DFT results

Crystal, Symmetry, Method, Result
C11H10CuN4O5, P-1, r²SCAN+rVV10, mean Bader effective charge QB of Cu 1.19 e; mean Bader effective charge QB of C 0.66 e; mean Bader effective charge QB of O -1.24 e; mean Bader effective charge QB of N -1.32 e; mean Bader effective charge QB of H 0.30 e
Sr4GeP4, "P42/nmc, no. 137", r²SCAN+rVV10, mean Bader effective charge QB of Sr 1.44 e; mean Bader effective charge QB of Ge 0.50 e; mean Bader effective charge QB of P -1.56 e
radium cobalt tantalum oxide (Ra3CoTa2O9), "P-3m1, no. 164", r²SCAN+U, mean Bader effective charge QB of Ra 1.63 e; mean Bader effective charge QB of Co 1.43 e; mean Bader effective charge QB of Ta 2.93 e; mean Bader effective charge QB of O -1.35 e
LuCuIn, P-62m, DFT (r2SCAN), mean Bader effective charge QB of Lu 1.56 e; mean Bader effective charge QB of Cu -1.08 e; mean Bader effective charge QB of In -0.48 e
hafnium molybdenum ruthenium boride (Hf2MoRu5B2), "P4/mbm, no. 127", DFT (r2SCAN), mean Bader effective charge QB of Hf 1.76 e; mean Bader effective charge QB of Mo 0.70 e; mean Bader effective charge QB of Ru -0.69 e; mean Bader effective charge QB of B -0.37 e
silver manganese bromide (Ag6MnBr12), "R-3, no. 148", r²SCAN+U+rVV10, mean Bader effective charge QB of Ag 0.62 e; mean Bader effective charge QB of Mn 1.38 e; mean Bader effective charge QB of Br -0.43 e
Lu3Ga5O12 garnet, -, DFT (r2SCAN), mean Bader effective charge QB of Lu 2.25 e; mean Bader effective charge QB of Ga 1.95 e; mean Bader effective charge QB of O -1.38 e
K4EuSi3O9, Ama2, DFT (r2SCAN), mean Bader effective charge QB of K 0.85 e; mean Bader effective charge QB of Eu 1.63 e; mean Bader effective charge QB of Si 3.30 e; mean Bader effective charge QB of O -1.66 e
La-Hf-Ni compound LaHf2Ni9, "R-3m, no. 166", DFT (r2SCAN), mean Bader effective charge QB of La 1.33 e; mean Bader effective charge QB of Hf 1.55 e; mean Bader effective charge QB of Ni -0.49 e
MoRhP, Pnma, DFT (r2SCAN), mean Bader effective charge QB of Mo 0.86 e; mean Bader effective charge QB of Rh -0.37 e; mean Bader effective charge QB of P -0.49 e
Ti-Co-In compound TiCoIn, "Cmcm, no. 63", DFT (r2SCAN), mean Bader effective charge QB of Ti 1.32 e; mean Bader effective charge QB of Co -1.14 e; mean Bader effective charge QB of In -0.18 e
calcium rhodium phosphide (Ca3RhP2), "Pnma, no. 62", DFT (r2SCAN), mean Bader effective charge QB of Ca 1.37 e; mean Bader effective charge QB of Rh -0.89 e; mean Bader effective charge QB of P -1.61 e
Zr-Ir-Ga compound Zr2Ir5Ga, "Pbam, no. 55", DFT (r2SCAN), mean Bader effective charge QB of Zr 1.84 e; mean Bader effective charge QB of Ir -0.84 e; mean Bader effective charge QB of Ga 0.49 e
Fe2Pd9Ag, P4/mmm, DFT (r2SCAN), mean Bader effective charge QB of Fe 0.86 e; mean Bader effective charge QB of Pd -0.21 e; mean Bader effective charge QB of Ag 0.13 e
scandium niobium iridium antimonide (ScNbIr2Sb2), "Pmn21, no. 31", DFT (r2SCAN), mean Bader effective charge QB of Sc 1.61 e; mean Bader effective charge QB of Nb 1.44 e; mean Bader effective charge QB of Ir -1.59 e; mean Bader effective charge QB of Sb 0.06 e
calcium silver fluoride (CaAg2F8), "P4/mcc, no. 124", DFT (r2SCAN), mean Bader effective charge QB of Ag 1.55 e; mean Bader effective charge QB of Ca 1.72 e; mean Bader effective charge QB of F -0.60 e
C8H16Cl2S2Se, "C2/c, no. 15", r²SCAN+rVV10, mean Bader effective charge QB of C -0.05 e; mean Bader effective charge QB of H 0.05 e; mean Bader effective charge QB of Se 0.46 e; mean Bader effective charge QB of S 0.07 e; mean Bader effective charge QB of Cl -0.54 e
barium gold aluminum germanide (BaAuAlGe2), "I4mm, no. 107", DFT (r2SCAN), mean Bader effective charge QB of Ba 1.27 e; mean Bader effective charge QB of Au -1.25 e; mean Bader effective charge QB of Al 1.32 e; mean Bader effective charge QB of Ge -0.67 e
LiAsTeO6, P-31c, DFT (r2SCAN), mean Bader effective charge QB of Li 0.93 e; mean Bader effective charge QB of As 2.86 e; mean Bader effective charge QB of Te 3.41 e; mean Bader effective charge QB of O -1.20 e
Ca2Ni4Sb3As, "P-4m2, no. 115", DFT (r2SCAN), mean Bader effective charge QB of Ca 1.42 e; mean Bader effective charge QB of Ni -0.32 e; mean Bader effective charge QB of Sb -0.35 e; mean Bader effective charge QB of As -0.51 e
tetragonal SrHfO3, "I4/mcm, no. 140", DFT (r2SCAN), mean Bader effective charge QB of Sr 1.62 e; mean Bader effective charge QB of Hf 2.68 e; mean Bader effective charge QB of O -1.44 e
sodium silver rhodium bromide (Na2AgRhBr6), "R3, no. 146", r²SCAN+rVV10, mean Bader effective charge QB of Na 0.87 e; mean Bader effective charge QB of Ag 0.56 e; mean Bader effective charge QB of Rh 0.72 e; mean Bader effective charge QB of Br -0.51 e
NaAsP2O8, "C2/m, no. 12", DFT (r2SCAN), mean Bader effective charge QB of Na 0.92 e; mean Bader effective charge QB of As 3.05 e; mean Bader effective charge QB of P 3.87 e; mean Bader effective charge QB of O -1.46 e
Pd8BiSb2, P-1, DFT (r2SCAN), mean Bader effective charge QB of Pd -0.23 e; mean Bader effective charge QB of Bi 0.60 e; mean Bader effective charge QB of Sb 0.64 e